Simulation summary

compound	symmetry	method	hyperbolic spectral bandwidth Δ(ħω) [eV]	average imaginary part of the interband relative permittivity (800–2500 nm)
BaMg5	P6/mmm	r²SCAN	0.00	35
Ba2In7Sn	P-4m2	r²SCAN	0.00	30